Task: estimate the HSE06 result for a neutral In-site vacancy (VIn) in monoclinic In$_2$Se$_6$Ta$_3$ (C2) (periodic cell with 33 atoms).
Answer: DOS within ~0.4 eV of E$_F$ 0.311 states/eV per atom

Task: estimate the PBEsol result for orthorhombic Co$_6$FeGa$_4$Mn (Cmmm) (superlattice with 1/1 periodicity).
Answer: DOS within ~0.4 eV of E$_F$ 0.627 states/eV per atom, spin polarisation in the vicinity of the Fermi level 20.52 % and largest local spin magnetic moment μ$_{spin}$ 2.799 μ_B

Task: estimate the PBEsol result for Pd3AuSn2Sb6 (R-3).
Answer: DOS within ~0.4 eV of E$_F$ 0.454 states/eV per atom

Task: estimate the HISS result for a neutral Se antisite on the Pt site (SePt) (site 3 of 4) in trigonal ordered PtSe$_{1.5}$Te$_{0.5}$ (P3m1) (periodic cell with 36 atoms).
Answer: DOS within ~0.4 eV of E$_F$ 0.159 states/eV per atom